Simulation summary

We ran r2SCAN on triclinic Co<sub>19</sub>Ge<sub>12</sub> in No. 1 and found that its first-neighbor distance r(Co–Ge) is 2.31 angstrom and its d<sub>NN</sub>(Co–Co) is 2.40 angstrom.

We ran r2SCAN on monoclinic CeP<sub>7</sub> in No. 14 and found that its d<sub>NN</sub>(P–P) is 2.16 angstrom and its first-neighbor distance r(Ce–P) is 3.05 angstrom.

When orthorhombic K<sub>2</sub>CaCuCl<sub>5</sub> in No. 36 is calculated with r²SCAN+rVV10, the first-neighbor distance r(Cu–Cl) is 2.23 angstrom, the first-neighbor distance r(Ca–Cl) is 2.69 angstrom and the first-neighbor distance r(K–Cl) is 3.04 angstrom.

When tetragonal Pt<sub>3</sub>Si in No. 127 is calculated with r2SCAN, the first-neighbor distance r(Pt–Si) is 2.42 angstrom.

When orthorhombic Ti<sub>12</sub>InSn<sub>3</sub> in No. 47 is calculated with r2SCAN, the d<sub>NN</sub>(Ti–Ti) is 2.63 angstrom, the first-neighbor distance r(Ti–Sn) is 2.94 angstrom and the first-neighbor distance r(Ti–In) is 2.95 angstrom.

When hexagonal YCoNi in No. 187 is calculated with r2SCAN, the first-neighbor distance r(Co–Ni) is 2.28 angstrom and the first-neighbor distance r(Y–Co) is 2.97 angstrom.

When monoclinic Pm<sub>2</sub>TbHoN<sub>4</sub> in No. 10 is calculated with r2SCAN, the first-neighbor distance r(Ho–N) is 2.46 angstrom, the first-neighbor distance r(Tb–N) is 2.47 angstrom and the first-neighbor distance r(Pm–N) is 2.52 angstrom.

When LiPdIrF6 in P-31c is calculated with r2SCAN, the first-neighbor distance r(Ir–F) is 2.00 angstrom, the first-neighbor distance r(Li–F) is 2.00 angstrom and the first-neighbor distance r(Pd–F) is 2.20 angstrom.